According to r²SCAN+U shifted to the HSE06 gap, the barium hafnium vanadium oxide Ba₃HfV₂O₉ [C2, #5] has a theoretical optical absorption onset relative to E_g of 0.38 eV, an E_onset (direct absorption, α = 10/μm) of 3.01 eV, a coefficient of direct absorption for 589 nm light of 0.00 per μm and an ideal solar cell efficiency for a 0.5 μm thick absorber with direct absorption only of 4.0 %.
At the r²SCAN+rVV10 shifted to the HSE06 gap level, the zinc platinum bromide Zn₂PtBr₈ [C2/m, #12] shows a theoretical optical absorption onset relative to E_g of 0.11 eV, an E_onset (direct absorption, α = 10/μm) of 2.49 eV, a coefficient of direct absorption for 589 nm light of 0.00 per μm and an ideal solar cell efficiency for a 0.5 μm thick absorber with direct absorption only of 13.9 %.
According to r²SCAN shifted to the HSE06 gap with spin–orbit coupling, TlCuPSe₃ [P2₁/c, #14] has a theoretical optical absorption onset relative to E_g of 0.32 eV, an E_onset (direct absorption, α = 10/μm) of 2.70 eV, a coefficient of direct absorption for 589 nm light of 0.00 per μm and an ideal solar cell efficiency for a 0.5 μm thick absorber with direct absorption only of 12.5 %.
According to r²SCAN shifted to the HSE06 gap, the barium copper phosphide BaCu₄P₁₀ [R3m, #160] has a theoretical optical absorption onset relative to E_g of 0.27 eV, an E_onset (direct absorption, α = 10/μm) of 2.43 eV, a coefficient of direct absorption for 589 nm light of 5.7 per μm and an ideal solar cell efficiency for a 0.5 μm thick absorber with direct absorption only of 18.3 %.
According to r²SCAN shifted to the HSE06 gap, the lithium copper uranium sulfide LiCuUS₃ [Cmcm, #63] has a theoretical optical absorption onset relative to E_g of 0.36 eV, an E_onset (direct absorption, α = 10/μm) of 2.62 eV, a coefficient of direct absorption for 589 nm light of 0.00 per μm and an ideal solar cell efficiency for a 0.5 μm thick absorber with direct absorption only of 11.4 %.
According to r²SCAN+rVV10 shifted to the HSE06 gap, Rb2LiAs [Cmcm] has a theoretical optical absorption onset relative to E_g of 0.30 eV, an E_onset (direct absorption, α = 10/μm) of 2.40 eV, a coefficient of direct absorption for 589 nm light of 6.2 per μm and an ideal solar cell efficiency for a 0.5 μm thick absorber with direct absorption only of 23.5 %.
At the r²SCAN shifted to the HSE06 gap with spin–orbit coupling level, the strontium bismuth selenide SrBi₂Se₄ [Cmcm, #63] shows a theoretical optical absorption onset relative to E_g of 0.24 eV, an E_onset (direct absorption, α = 10/μm) of 1.48 eV, a coefficient of direct absorption for 589 nm light of 36 per μm and an ideal solar cell efficiency for a 0.5 μm thick absorber with direct absorption only of 9.6 %.
According to r²SCAN+rVV10 shifted to the HSE06 gap, Tl₄BrCl₃ [Pmmm, #47] has a theoretical optical absorption onset relative to E_g of 0.18 eV, an E_onset (direct absorption, α = 10/μm) of 3.86 eV, a coefficient of direct absorption for 589 nm light of 0.00 per μm and an ideal solar cell efficiency for a 0.5 μm thick absorber with direct absorption only of 9.6 %.